Calculated properties

r²SCAN gives Fe5Pt4 (I4/mmm) a DOS at E_F with SOC of 0.44 per eV per atom and an atomisation energy per atom including spin-orbit effects of 5.07 eV atom⁻¹.
r2SCAN+rVV10 gives Cu2MoTe5 (P1) a calculated density of 6.64 g/cc, an energy above the convex hull of competing phases of 47 meV/atom, a cohesive energy of 3.45 eV atom⁻¹ and an electronic DOS g(E_F) of 0.22 per eV per atom.
r2SCAN + spin-orbit coupling predicts that AuCuSe4 (P21/m, no. 11) (remark: The undoped crystal's own electrons and holes change the coefficient by 10 μV/K or more up to 10¹⁹ per cm³ at 300 K, up to 10²⁰ at 600 K and up to 10²⁰ at 900 K, and the second set's often at heavier doping and lower temperature too. Those values, of which some even have their sign reversed, hang on the gap, and on giving electrons and holes the same relaxation time. r2SCAN usually makes a gap too narrow. HSE06 gives these bands a gap of 0.52 eV) has a lowest principal conductivity over scattering time at 300 K without doping of 0.12 ×10¹⁸ per Ω m s, a lowest principal conductivity over scattering time at 600 K without doping of 0.99 ×10¹⁸ per Ω m s and a lowest principal conductivity over scattering time at 900 K without doping of 2.5 ×10¹⁸ per Ω m s.
HSE predicts that ordered Ca2NCl0.5I0.5 (P-6m2, no. 187) (P = 4 GPa) has a lowest zone-center optical phonon frequency (negative if imaginary) of 71.54 1/cm.
r²SCAN predicts that Cu3PdBa2 (Fmmm, no. 69) has a barium 5d density of states at the Fermi energy per eV per barium atom of 0.49, a palladium 4d density of states at the Fermi energy per eV per palladium atom of 0.16 and a copper 3d density of states at the Fermi energy per eV per copper atom of 0.080.
r2SCAN+rVV10 predicts that Rb2AcUSe4 (P2/m) has a cohesive energy of 4.63 eV atom⁻¹ and a calculated density of 5.79 g/cc.
r²SCAN predicts that InAl3(BO3)4 (R32) has an In 5s orbital occupancy per atom of 0.6, a centre of gravity of the occupied In 5s states with respect to the top of the valence band of -5.19 eV, an In 5p orbital occupancy per atom of 0.7, a centre of gravity of the occupied In 5p states with respect to the top of the valence band of -3.63 eV, an Al 3p orbital occupancy per atom of 0.7 and a centre of gravity of the occupied Al 3p states with respect to the top of the valence band of -4.45 eV.
r2SCAN+rVV10 predicts that ordered MoSe0.5S1.5 (P3m1, no. 156) has a u_rms,∥c(Mo, 298 K) of 0.076 Å, an rms thermal displacement of Mo atoms normal to the c axis at 298 K of 0.058 Å, a u_rms,∥c(Se, 298 K) of 0.080 Å, an rms thermal displacement of Se atoms normal to the c axis at 298 K of 0.070 Å, a u_rms,∥c(S, 298 K) of 0.080 Å and an rms thermal displacement of S atoms normal to the c axis at 298 K of 0.073 Å.
r²SCAN predicts that interstitial O in amorphous HfSiO4 (mean over sites) (remark: the same calculation in HSE06 failed its lab check; a learned potential made the glass) has a (+1/0) defect level above the top of the valence band of 0.26 eV, a (0/-1) defect level above the top of the valence band of 1.28 eV, a (-1/-2) defect level above the top of the valence band of 1.28 eV and a (0/-2) defect level above the top of the valence band of 1.28 eV.
r2SCAN+D4 gives Ta2VO3(AsO4)3 (P-1) a volume per atom of 12 Å³ per atom.
HSE gives Li2SrSiO4 (P3121) a calculated bandgap energy of 6.5 eV.
r²SCAN predicts that Ga6Ni4Y (P-6m2, no. 187) has an unscreened Drude plasma energy of 4.83 eV, a minimum unscreened ħω_p over polarizations of 4.01 eV, a position of the lowest plasmon resonance of 14.94 eV, a localised surface plasmon Q factor (−ε_1/ε_2) for 633 nm light of 0.33, a solar energy absorption of an opaque layer of 36 % and a luminous transmittance of a 10 nm thick film of 26 %.
r2SCAN+U predicts that TiCaF5 (11-2) (C2/c, no. 15) (F-terminated, with F and F beneath) has an E_surf of 0.5 J/m^2.
r²SCAN predicts that ordered Hf0.5Zr0.5Ag3 (Pmm2, no. 25) has an unsigned quadrupole coupling constant (QCC) of Zr of 15.7 MHz and a highest nuclear quadrupole resonance frequency of zirconium of 4.38 MHz.
Experiment gives V3Si (Pm-3n) a formation enthalpy of -37 kcal/mol, or -0.401 eV/atom (A15, 298 K). HSE06+D3 gives A15 trivanadium silicide (Pm-3n, no. 223) a formation enthalpy of -0.6 eV atom⁻¹.
r2SCAN, for the best-conducting or the mean polarisation predicts that AlAg (P-6m2, no. 187) has a lowest plasmon energy (best-conducting or mean polarization) of 12.64 eV.